First-principles data

NaClO2 [C2/c]; r²SCAN+rVV10; formation energy -0.8 eV/atom; vs experiment: formation enthalpy = -72.65 kcal/mol (298 K)